formula  space group  method  remark  result
HfMo<sub>2</sub>S<sub>5</sub>Se<sub>5</sub>Ti<sub>2</sub>  No. 8  BEEF-vdW  doubtful  total spin moment 0.20 μB/formula unit
Cs<sub>2</sub>F<sub>6</sub>Mo  No. 164  PBEsol+SOC  -  total spin moment 1.99 μB/formula unit
MnCo2Ge  Fm-3m  DFT-r2SCAN  -  total spin moment per formula unit 5.02 μB
Ga<sub>3</sub>La<sub>3</sub>Mn<sub>2</sub>O<sub>12</sub>  No. 146  DFT-r2SCAN  the magnetic order is undecided  total magnetic moment per formula unit 2.0 μB
MoIn3Al8Sb12  P1  r2SCAN+rVV10  the magnetic order is undecided  net magnetic moment 3.00 μB per formula unit
CuFeSe<sub>2</sub>  No. 111  LAK  in its own antiferromagnetic order  total spin moment 0.00 μB per formula unit
Al<sub>2</sub>InMn  No. 139  DFT (LDA)  other calculations of this phase find no net moment  net magnetisation per formula unit 1.83 μ_B
Cl<sub>6</sub>Rb<sub>2</sub>Sb  No. 12  DFT-r2SCAN  -  net magnetic moment 0.00 μB/formula unit
F<sub>2</sub>NaNbO<sub>2</sub>  No. 14  r2SCAN+rVV10  -  total spin moment 0.00 μB/formula unit
Co17VO24  P-3m1  r2SCAN+U  the magnetic order is undecided  total spin moment per formula unit 4.00 μB
C<sub>4</sub>HfTa<sub>3</sub>  No. 221  DFT-r2SCAN  -  total magnetic moment 0.00 μB/formula unit
MgThZn<sub>2</sub>  No. 225  DFT-r2SCAN  -  total magnetic moment 0.00 μB per formula unit
GdO<sub>28</sub>Si<sub>8</sub>Y<sub>7</sub>  No. 3  DFT-r2SCAN  the magnetic order is undecided  total magnetic moment 7.00 μB per formula unit
Cu<sub>4</sub>Ge<sub>2</sub>MnNiS<sub>8</sub>  No. 38  DFT-HSE06  another spin order may be lower  total magnetic moment 7.00 μB per formula unit
Al<sub>6</sub>Ga<sub>2</sub>GdLa  No. 38  PBEsol+U  another spin order may be lower  net moment per formula unit 7.22 μB
Br<sub>3</sub>Cl<sub>2</sub>Ho<sub>5</sub>O<sub>5</sub>  No. 129  r2SCAN+rVV10  4f moments left out  net moment per formula unit 0.00 μB
PuZn2Al2  I4/mmm  DFT-PBE  -  M<sub>tot</sub> 0.00 μB per formula unit
MnGeO3  Pbca  r2SCAN0  in its own antiferromagnetic order  net moment per formula unit 0.00 μB
EuF<sub>6</sub>Fr<sub>2</sub>K  No. 225  DFT-r2SCAN  -  magnetic moment 6.0 μB/formula unit
β-HTa<sub>2</sub>  No. 21  DFT-r2SCAN  -  total magnetic moment per formula unit 0.00 μB
PtPdNiGa  Pmmm  DFT-HSE06  -  net moment 0.93 μB/formula unit
LuFeC  P42/mmc  DFT-r2SCAN  -  net moment 0.00 μB/formula unit
Ac<sub>3</sub>Ba  No. 221  DFT-PBE  -  total magnetic moment 0.00 μB per formula unit
AlAu<sub>2</sub>InSe<sub>4</sub>  No. 82  r2SCAN+rVV10  -  M<sub>tot</sub> 0.00 μB per formula unit